crystal & space group & system & theory & result \\
\hline
ScRhPtCu & Pmmm & - & r2SCAN & electrons per atom (filled shells, Sc 3d) 1.9; band centre from the Fermi level (filled shells, Sc 3d) -2.72 eV; electrons per atom (filled shells, Rh 4d) 8.5; band centre from the Fermi level (filled shells, Rh 4d) -2.06 eV; electrons per atom (filled shells, Pt 5d) 9.0; band centre from the Fermi level (filled shells, Pt 5d) -3.30 eV \\
orthorhombic HfNi$_{5}$ & Cmmm, No. 65 & - & PET-OMAD-S (machine-learned potential) & lowest optical phonon at the zone centre (negative if imaginary) 128.0 cm⁻¹ \\
LaCd12Zn3NTe15 & R3m & - & HSEsol & energy of formation -0.56 eV/atom \\
orthorhombic lead monoxide & - & N$_{O}$, growth conditions giving the lowest defect formation energy & r²SCAN+rVV10 with HSE06 band edges & formation energy with Fermi level at valence band top (charge +2) 1.05 eV; formation energy with Fermi level at valence band top (charge 0) 3.11 eV; formation energy with Fermi level at valence band top (charge -1) 4.24 eV \\